DFT results

Pt₂In₃ (P3̄m1, No. 164) by DFT (r2SCAN) -> unit cell volume 201.9 Å³, number of formula units Z 2